Calculated properties

Within HSE06 hybrid DFT, the nickel platinum selenide Ni₂PtSe₆ (C2/m, no. 12) is found to have a computed band gap of the monolayer of 0.81 eV.
Within HSE06 hybrid DFT, TaOI2 (C2/m) is found to have a computed band gap of the monolayer of 1.83 eV.
the chromium molybdenum telluride CrMoTe₄ (P1, no. 1) was studied in r²SCAN+rVV10, where its computed band gap of the monolayer equals 0.00 eV.
Within HSE06 hybrid DFT, MnVBr4 (P2/m) is found to have a computed band gap of the monolayer of 4.06 eV.
Na2ReBr6 (R-3) was studied in HSE06 hybrid DFT, where its computed band gap of the monolayer equals 3.03 eV.
Within r²SCAN+rVV10, aluminum oxyhydroxide (Cmc2₁, no. 36) is found to have a computed band gap of the monolayer of 5.00 eV.
C₄H₃CuI₂N₂ (P2₁/c, no. 14) was studied in HSE06 hybrid DFT, where its computed band gap of the monolayer equals 1.48 eV.
tin monoxide (Pmn2₁, no. 31) was studied in HSE06 hybrid DFT, where its computed band gap of the monolayer equals 3.38 eV.
Within r²SCAN+rVV10, LaAgP₂Se₆ (P-31c, no. 163) is found to have a computed band gap of the monolayer of 1.76 eV and a computed lowest single-layer direct bandgap of 1.90 eV.
Within HSE06 hybrid DFT, RhSeF (C2/m) is found to have a computed band gap of the monolayer of 2.42 eV.
HfSnBr6 (P-31c) was studied in HSE06 hybrid DFT, where its computed band gap of the monolayer equals 3.61 eV.
indium monotelluride (R3m, no. 160) was studied in HSE06 hybrid DFT, where its computed band gap of the monolayer equals 2.33 eV.
CH₃KO₄S (P2₁/c, no. 14) was studied in HSE06 hybrid DFT, where its computed band gap of the monolayer equals 6.27 eV.
Within HSE06 hybrid DFT, CsCrH₂F₆ (C2/c, no. 15) is found to have a computed band gap of the monolayer of 5.41 eV.
Within HSE06 hybrid DFT, Ba₂InO₃I (P4/nmm, no. 129) is found to have a computed band gap of the monolayer of 3.20 eV.
potassium amide (P2₁/m, no. 11) was studied in HSE06 hybrid DFT, where its computed band gap of the monolayer equals 3.51 eV.